Task: estimate the r²SCAN result for zinc-blende SnGe.
Answer: volume of the conventional unit cell 230.1 Å³ and number of formula units Z 4

Task: estimate the AM05 result for Li2Se (Pn-3m, No. 224).
Answer: unit-cell volume 173.2 Å³, number of atoms in the cell 6 and volume per atom 28.87 Å³